First-principles data

compound, space group, system, functional, remark, result, expt.
tetragonal ZrMn2Ga5, I4/mmm, -, r2SCAN, -, average interband ε₂ between 800 and 2500 nm 34, -
rhombohedral barium metasilicate, R-3m, "K substitutional on Ba, Wyckoff position 6c at (0, 0, 0.21)", r²SCAN with HSE06 band edges, further charges may be stable, acceptor ionization energy (0/−) 0.91 eV; trap depth Ec − Et (0/−) 4.40 eV, -
tetragonal Sr3AlHO4, I4/mcm, "(100) slab, Sr-terminated, with 2 O beneath, from the bulk band edges", HSE06, "The ionisation energy lies outside the usual range, so it may be wrong; The electron affinity lies outside the usual range, so it may be wrong", surface electron affinity -4.04 eV, -
trigonal niobium hemicarbide, P-3m1, -, r2SCAN, -, energy of the highest-frequency phonon mode 80 meV, -
amorphous B43Al32Si25 oxide, -, -, r²SCAN+rVV10, a learned potential made the glass; the cells have voids, harmonic phonon specific heat at 100 K 0.291 J/(g K); harmonic phonon specific heat at 150 K 0.451 J/(g K); harmonic phonon specific heat at 200 K 0.591 J/(g K); harmonic phonon specific heat at 250 K 0.710 J/(g K); harmonic phonon specific heat at 300 K 0.811 J/(g K); harmonic phonon specific heat at 400 K 0.968 J/(g K), -
LaPrSn6, Amm2, -, r2SCAN, -, bulk modulus 57 GPa, -
Au2SbS2, C2/m, -, r2SCAN, -, formation energy -0.18 eV atom⁻¹, -
tetragonal HfTiMnC, I4mm, -, r2SCAN, -, formation energy -0.53 eV atom⁻¹, -
tetragonal LaYAl2, P4/mmm, -, HISS, -, calculated energy band gap 0.00 eV, -
Y2AgAu6, C2/m, -, r2SCAN, -, ε2 at 3 eV excluding the intraband (Drude) term 9.2; ε2 at 5 eV excluding the intraband (Drude) term 6.4, -
tetragonal NbIrCo2, P4/mmm, under biaxial strain of +0.8% in the (110) plane, r2SCAN, -, (110) out-of-plane strain -0.468 %, -
cubic Zr3AlC, Pm-3m, -, r2SCAN, -, calculated density 5.629 g/cc; avg. NN distance rNN 2.446 angstrom; length of lattice vector a 4.518 angstrom; average Zr-site bond length (2 nearest neighbors) 2.259 angstrom, -
Hf6CuSb2, P-62m, -, r2SCAN, -, DOS at EF with SOC 0.65 per eV per atom, -
monoclinic Cu3GeO2(PO4)2, P21/m, -, r2SCAN, -, EFG tensor eigenvalue Vzz for Ge -8.64 ×10²¹ V/m²; asymmetry parameter of the electric field gradient at Ge 0.86; magnitude of CQ(Ge) 40.9 MHz; highest Ge NQR frequency 6.39 MHz, -
orthorhombic Sr5Sn2As6, Pbam, temperature: 600 K, r²SCAN+rVV10, -, a-axis κph within one 100 nm crystallite 0.63 W m-1 K-1; lattice thermal conductivity along the b axis within a single 100 nm grain 0.64 W m-1 K-1; κL ∥ c (within one 100 nm grain) 1.3 W m-1 K-1, -
Ba3Ti3O8, P-1, -, r²SCAN+U, -, "barium 5p occupation number per atom 5.9; barium 5p band centre (filled states only, valence band top at zero) -13.04 eV; titanium 3d occupation number per atom 2.1; titanium 3d band centre (filled states only, valence band top at zero) -4.67 eV; oxygen 2p occupation number per atom 5.0; oxygen 2p band centre (filled states only, valence band top at zero) -4.66 eV", -
monoclinic Ti2Ta2Mo3, C2/m, -, r2SCAN, -, 11 component of the elastic stiffness tensor in Voigt notation 283 GPa; 12 component of the elastic stiffness tensor in Voigt notation 173 GPa; 13 component of the elastic stiffness tensor in Voigt notation 134 GPa; 22 component of the elastic stiffness tensor in Voigt notation 286 GPa; 23 component of the elastic stiffness tensor in Voigt notation 152 GPa; 33 component of the elastic stiffness tensor in Voigt notation 311 GPa, -
hexagonal plutonium(III) chloride, P63/m, -, r2SCAN, -, site-projected magnetic moment of Pu 4.79 μ_B, -
"ZnTe0.6875Se0.3125/InP heterostructure, strained to InP (110)", -, -, HSE06 with spin–orbit coupling, this method failed a lab check: barrier for electrons, conduction band offset of InP with respect to ZnTe0.6875Se0.3125 -0.755 eV, -
Fr2LiLaBr6, Fm-3m, -, r²SCAN+rVV10, -, ΔE_hull 0.0 meV atom⁻¹; calculated density 5.01 g/cc; E_form (SOC) -2.090 eV atom⁻¹, -
monoclinic K2SiSeS2, C2/m, -, r²SCAN+rVV10, -, calculated energy band gap 2.86 eV, -
Cd4ZnSe5, R3m, holes, HSE06 with spin–orbit coupling, -, largest ratio of power factor to scattering time at 300 K 4.5 ×10¹⁰ W/(m K² s); largest ratio of power factor to scattering time at 600 K 16 ×10¹⁰ W/(m K² s), -
orthorhombic TaNb2Sn, Ama2, -, r2SCAN, -, tin 5p occupation number per atom 2.9; barycentre of the filled part of the Sn 5p band referenced to the Fermi energy -3.28 eV, -
tetragonal CaMg3Rh4, P4/mmm, -, r2SCAN, -, electronic density of states at the Fermi level N(EF) 0.49 per eV per atom, -
trigonal hafnium(IV) selenide, P-3m1, -, strained cells' stresses (r²SCAN+rVV10), -, longitudinal modulus used as AMSET input 68 GPa, -
orthorhombic Ru2GeAs, Pmc21, -, r2SCAN, -, arsenic 4s occupation number per atom 1.5; barycentre of the filled part of the As 4s band referenced to the Fermi energy -12.16 eV; arsenic 4p occupation number per atom 3.3; barycentre of the filled part of the As 4p band referenced to the Fermi energy -4.69 eV, -
rhombohedral lanthanum tungsten nitride, -, -, r2SCAN, -, EFG tensor eigenvalue Vzz for N -1.40 ×10²¹ V/m²; asymmetry parameter of the electric field gradient at N 0.50; magnitude of CQ(N) 0.694 MHz; highest N NQR frequency 0.607 MHz, -
TaNb5Pt2, P-4m2, -, r2SCAN, -, bulk modulus 220 GPa, -
Co7Pd, Fm-3m, -, r2SCAN, -, net magnetization 1.74 T; spin polarization ratio at the Fermi level -66 %, -
amorphous Al62Y31La7 oxide, -, -, r²SCAN+rVV10, a learned potential made the glass, ion-clamped dielectric constant 3.26; εs 12.5, -
orthorhombic Na2AgTiF8, Cmmm, -, r2SCAN, -, EFG tensor eigenvalue Vzz for Ti 2.14 ×10²¹ V/m²; asymmetry parameter of the electric field gradient at Ti 0.68; magnitude of CQ(Ti) 12.8 MHz; highest Ti NQR frequency 2.60 MHz, -
orthorhombic MnAl6, Cmcm, -, LDA, -, calculated density 3.52 g/cc; E_hull (compound itself excluded from the hull) -19 meV atom⁻¹; DOS at the Fermi level 0.27 per eV per atom, "density 3.31 g/cm³ (X-ray density, X-ray diffraction)"